Calculated properties

r²SCAN+rVV10 with HSE06 band edges run on hexagonal CdS(11-20)/CaWO4(112) heterojunction finished: valence-band edge of the film above that of the substrate = 1.95 eV, conduction-band edge of the film above that of the substrate = -1.44 eV
r²SCAN+rVV10 run on amorphous 67SiO2·24.9ZrO2·8.1B2O3 (remark: a learned potential made the glass; the cells have voids) finished: harmonic specific heat at 100 K = 0.241 J/(g K), harmonic specific heat at 150 K = 0.369 J/(g K), harmonic specific heat at 200 K = 0.475 J/(g K), harmonic specific heat at 250 K = 0.563 J/(g K), harmonic specific heat at 300 K = 0.636 J/(g K), harmonic specific heat at 400 K = 0.746 J/(g K)
r2SCAN meta-GGA run on GeO32Pt7S8 (001) surface [P-1] (remark: may be polar) finished: surface energy σ = 0.49 J m-2
r²SCAN+U run on Cr2F8FePb [P-1] finished: opposite-spin valence band edge below the VBM = 2.32 eV, CBM offset between the two spin channels = 0.15 eV
r2SCAN meta-GGA run on AuPtZn4 [C2/m] finished: unscreened Drude plasma energy = 7.60 eV, minimum unscreened plasma energy over polarizations = 6.27 eV, lowest volume plasmon energy E_p = 10.85 eV, plasmonic quality factor −ε_1/ε_2 at 633 nm = 1.1, solar absorptance of an opaque sample = 22 %, visible transmittance T_vis at a film thickness of 10 nm = 28 %
r2SCAN meta-GGA run on BaLa2Rh [R-3m] finished: principal EFG component V_zz at the Ba site = -4.01 ×10²¹ V/m², (V_xx − V_yy)/V_zz at the Ba site = 0.00, magnitude of e²qQ/h at the Ba site = 22.9 MHz, highest Ba NQR frequency = 11.4 MHz, principal EFG component V_zz at the La site = 3.16 ×10²¹ V/m², (V_xx − V_yy)/V_zz at the La site = 0.00
r²SCAN+U run on La2NiO6Os [R-3] finished: VB effective density of states at 300 K = 5.6e+20 cm⁻³, energy offset ΔE to the next same-spin valence band = 2.04 eV, E_VBM − E_VBM(opposite spin) = 0.30 eV
r²SCAN+rVV10 run on Cs2Cu2Se4Zr [C222] finished: calculated direct band gap = 2.14 eV
MACE-MPA-0 (machine-learned potential) run on IrP2RhS2 [P21] finished: polycrystalline transverse sound velocity = 3.725 km/s, Debye temperature (elastic) = 491.9 K
r2SCAN meta-GGA run on D022 VAl3 [I4/mmm] finished: one-dimensional rms displacement of V atoms at 0 K = 0.037 Å, one-dimensional rms displacement of Al atoms at 0 K = 0.048 Å
r2SCAN meta-GGA run on AgMnS2 [P63/mmc] finished: E_f = -0.59 eV per atom
r2SCAN meta-GGA run on GaPd8Te2 [Immm] finished: imaginary part of the interband dielectric function at 0.5 eV = 80, imaginary part of the interband dielectric function at 0.75 eV = 42, imaginary part of the interband dielectric function at 1 eV = 35, imaginary part of the interband dielectric function at 1.25 eV = 30, imaginary part of the interband dielectric function at 1.5 eV = 24, imaginary part of the interband dielectric function at 2 eV = 22
r²SCAN with spin–orbit coupling run on hexagonal MnNiGa [P63/mmc] finished: MAE density = 0.88 MJ/m³, magnetic hardness parameter κ = 0.89, theoretical maximum energy product = 279 kJ/m³, magnetic polarization J (spin only) = 1.18 T
r²SCAN+rVV10 run on In(001)/TiH2(112) junction finished: ideal work of separation (W_sep) = 1.44 J m-2, minimum distance across the interface d_min = 2.33 Å, junction contact potential = 0.72 eV
r²SCAN+rVV10 run on Cs2I4Mg [I4/mmm] finished: ρ = 4.21 g/cm³, E_compound − E_competing phases = 26 meV per atom, cohesive energy E_c = 2.86 eV per atom
r2SCAN meta-GGA run on NbB on diamond(001) finished: interfacial energy per unit area (γ_int) = 4.38 J m-2
DFT (PBEsol) run on MoRh6Sn [P4/mmm], +1% isotropic strain within the (001) plane finished: calculated bandgap = 0.00 eV
r2SCAN meta-GGA run on Ca3InP3 [Pnma], absolute temperature 300 K finished: cubic force at classical thermal amplitudes (% of harmonic) = 19, four-phonon percentage of the total scattering rate of heat-carrying phonons = 7, off-diagonal contribution to lattice thermal conductivity in percent = 11
r2SCAN meta-GGA run on Ca6FNSn2 (111) surface [Fm-3m] finished: surface IP = 3.38 eV
Hartree-Fock+SOC run on BiCa2O6Sb [C2/m], lattice parameters set to Ca2InSbO6 values (remark: without LO-TO splitting) finished: top zone-centre optical mode = 893 cm-1
r²SCAN+rVV10 run on amorphous Si80N20 at 2.248 g/cm³ (remark: a learned potential made the glass) finished: tensile modulus = 119 GPa, ⟨CN⟩ = 3.74, mean bond distance = 2.193 Å, E_form = -0.0898 eV per atom, pressure = -4.1 GPa
r2SCAN meta-GGA run on ZrNiPtAl [F-43m] finished: reflectance (λ = 450 nm) = 41 %, reflectance (λ = 550 nm) = 47 %, reflectance (λ = 633 nm) = 42 %, reflectance (λ = 650 nm) = 40 %
rVV10 run on gallium germanium telluride (GaGeTe) [C2/m], uniaxial ε_[100] = +2.25%, ε_⊥ = 0 (remark: doubtful: it relaxed to a cell whose proportions differ from the given one's by over 8%) finished: lowest zone-center optical phonon frequency (negative if imaginary) = 37.23 cm-1
r2SCAN meta-GGA run on MnFeS3 [P21/m] finished: shear modulus = 30.9 GPa, tensile modulus = 78.5 GPa, Poisson's ratio = 0.27, ρ = 4.01 g/cm³, bulk modulus B = 55.5 GPa, elastic anisotropy (universal index) = 0.94
r2SCAN meta-GGA run on ScZrRhCu [F-43m], +0.75% biaxial strain in the (001) plane finished: lowest zone-center optical phonon frequency (negative if imaginary) = 76.44 cm-1
r2SCAN meta-GGA run on Ba3MgO9TiW [P63mc] finished: second-order elastic constant C11 = 216 GPa, second-order elastic constant C12 = 79.2 GPa, second-order elastic constant C13 = 60.3 GPa, second-order elastic constant C33 = 244 GPa, second-order elastic constant C44 = 51.3 GPa
r2SCAN meta-GGA run on langasite-type Ga5HfLa3O14 finished: closest Ga–O contact distance = 1.80 Å, closest Hf–O contact distance = 2.08 Å, closest La–O contact distance = 2.43 Å
r2SCAN meta-GGA run on HfGe [Pnma] finished: ρ = 11.51 g/cm³, E_compound − E_competing phases = 2 meV per atom, cohesive energy E_c = 5.85 eV per atom, density of states at the Fermi level = 0.17 per eV per atom
r²SCAN with HSE06 band edges run on spinel O4Sc2Zn, Mg substitutional on Sc (MgSc) (remark: further charges may be stable) finished: number of unpaired electrons (q = 0) = 1, number of unpaired electrons (q = -1) = 0.00
r²SCAN with spin–orbit coupling run on Cd2OSe [I-42d] (remark: The undoped crystal's own electrons and holes change the coefficient by 10 μV/K or more up to 10¹⁸ per cm³ at 300 K, up to 10¹⁹ at 600 K and up to 10²⁰ at 900 K, and the second set's often at heavier doping and lower temperature too. Those values, of which some even have their sign reversed, hang on the gap, and on giving electrons and holes the same relaxation time. r2SCAN usually makes a gap too narrow. HSE06 gives these bands a gap of 0.81 eV) finished: thermopower S (undoped, T = 300 K) = -362 μV/K, thermopower S (undoped, T = 600 K) = -194 μV/K, thermopower S (undoped, T = 900 K) = -148 μV/K
r²SCAN shifted to the HSE06 gap run on CaSbO2I [Cmcm] finished: direct absorption onset at α = 1 μm⁻¹ = 4.16 eV, calculated absorption onset relative to the band gap = 0.60 eV, direct absorption onset at α = 10 μm⁻¹ = 4.53 eV, absorption coefficient at 589 nm from direct transitions = 0.00 per μm, ideal solar conversion efficiency of a 0.5 micron thick PV cell without phonon-assisted absorption = 0.0 %
DFT-LDA run on tin diselenide (SnSe2) [R-3m], ultrathin sheet, 2 monolayers finished: surface IP = 6.22 eV